{"compound": "LuK3Br6", "space_group": "No. 12", "method": "MACE-MPA-0+D3(BJ) (machine-learned potential)", "unit cell volume (Z = 2) [Å³]": 717.0}
{"compound": "PbAgY", "space_group": "No. 189", "method": "DFT (PBE)", "unit cell volume (Z = 3) [Å³]": 226.0}
{"compound": "Nb7S12F", "space_group": "No. 8", "method": "r²SCAN+rVV10", "unit cell volume (160 atoms) [Å³]": 3290}
{"compound": "Mo2Ti3Si3", "space_group": "No. 38", "method": "r2SCAN meta-GGA", "unit cell volume (Z = 4) [Å³]": 471.7}
{"compound": "CsCl-type lanthanum monoarsenide", "method": "r²SCAN+rVV10", "unit cell volume (Z = 1) [Å³]": 51.72}
{"compound": "PbMnSTe", "space_group": "No. 160", "method": "MACE-MPA-0 (machine-learned potential)", "remark": "not the ground state; doubtful: it relaxed to a cell whose proportions differ from the given one's by over 8%", "unit cell volume (hexagonal axes) [Å³]": 405.6, "number of atoms in the cell": 12}
{"compound": "Cu2C3S3", "space_group": "No. 2", "method": "r²SCAN+rVV10", "unit cell volume (16 atoms) [Å³]": 229.4}
{"compound": "HfKIO6", "space_group": "No. 129", "method": "r2SCAN meta-GGA", "unit cell volume [Å³]": 243.2, "number of atoms in the cell": 18, "volume per atom [Å³]": 13.51}
{"compound": "magnesiochromite (magnesium chromite)", "method": "r2SCAN meta-GGA", "unit cell volume [Å³]": 578.5, "number of formula units Z": 8}
{"compound": "Li4AlTaO6", "space_group": "Amm2", "method": "DFT (PBEsol)", "unit cell volume [Å³]": 252.9, "number of formula units Z": 2}
{"compound": "FeNb2TaZr2", "space_group": "No. 12", "method": "DFT (PBEsol)", "unit cell volume [Å³]": 216.7, "number of formula units Z": 2}
{"compound": "SnGeSi2O8", "space_group": "No. 5", "method": "DFT (PBE)", "unit cell volume [Å³]": 396.0, "number of formula units Z": 2, "volume per atom [Å³]": 16.50}
{"compound": "GaMnBiO5", "space_group": "No. 55", "method": "r²SCAN+U", "unit cell volume (32 atoms) [Å³]": 368.6}
{"compound": "TiSnPb2O6", "space_group": "No. 225", "method": "SevenNet-0+D3(BJ) (machine-learned potential)", "unit cell volume (Z = 4) [Å³]": 521.2}
{"compound": "chromium(II) hydride", "space_group": "No. 139", "method": "DFT (PBEsol)", "unit cell volume (Z = 2) [Å³]": 33.90}
{"compound": "HfTiSi", "space_group": "F-43m", "method": "DFT-LDA", "remark": "doubtful", "unit cell volume (Z = 4) [Å³]": 228.7}
{"compound": "Tl3CdLi8", "space_group": "No. 8", "method": "r2SCAN meta-GGA", "unit cell volume (24 atoms) [Å³]": 450.0, "volume per atom [Å³]": 18.75}
{"compound": "cubic perovskite potassium magnesium hydride", "method": "PET-OMAD-S (machine-learned potential)", "unit cell volume [Å³]": 62.92, "number of formula units Z": 1}
{"compound": "Co2Lu2Y2Mg3", "space_group": "No. 10", "method": "r2SCAN meta-GGA", "unit cell volume [Å³]": 208.0, "number of formula units Z": 1, "volume per atom [Å³]": 23.11}
{"compound": "Al2Mg9P8", "space_group": "No. 9", "method": "r2SCAN meta-GGA", "unit cell volume [Å³]": 1650, "number of formula units Z": 4}
{"compound": "In2O3", "space_group": "R3m", "method": "r2SCAN meta-GGA", "unit cell volume (hexagonal axes) [Å³]": 202.5, "number of formula units Z": 3}
{"compound": "BiNb6Sb", "space_group": "No. 200", "method": "rSCAN", "unit cell volume (Z = 1) [Å³]": 151.8}
{"compound": "Ti3Ge", "space_group": "No. 63", "method": "HSE06 hybrid DFT", "unit cell volume [Å³]": 253.7, "number of formula units Z": 4, "volume per atom [Å³]": 15.86}
{"compound": "iron monoselenide", "space_group": "No. 216", "method": "DFT-LDA", "remark": "not the ground state", "unit cell volume [Å³]": 137.4, "number of formula units Z": 4}